Computed values

GGA-PBEsol gives Ca3N6W2 [I4/mmm] a unit cell volume of 292.8 Å³ and a number of atoms in the cell of 22. GGA-PBE predicts that AsKMgO3Zn3 [Amm2] has a unit cell volume of 312.1 Å³ and a number of atoms in the cell of 18.